Computed values

| compound | space group | theory | remark | result |
|---|---|---|---|---|
| tetragonal Ca<sub>5</sub>Mn<sub>5</sub>O<sub>13</sub> | No. 83 | HSE06 | not the ground state | magnetic moment 19.00 μB/formula unit |
| Hf3WN6 | Pmn21 | r2SCAN | - | total spin moment 0.00 μB per formula unit |
| wolframite-type nickel(II) molybdate | No. 13 | PBEsol | other calculations of this phase find no net moment | magnetic moment per formula unit 2.00 μB |
| monoclinic Ti<sub>2</sub>NbWC<sub>4</sub> | No. 10 | r2SCAN | - | total magnetic moment 0.00 μB/formula unit |
| monoclinic Pr<sub>2</sub>C<sub>2</sub>H | No. 11 | r2SCAN | 4f moments left out | net moment per formula unit 0.00 μB |
| In5As3Se3 | Pmm2 | r2SCAN+rVV10 | - | net magnetic moment 0.00 μB per formula unit |
| Fe6TlGe | P4/mmm | r2SCAN | another spin order may be lower | net moment 15.61 μB/formula unit |
| cubic Ba<sub>2</sub>LaTaO<sub>6</sub> | No. 225 | PBEsol | - | magnetic moment per formula unit 0.00 μB |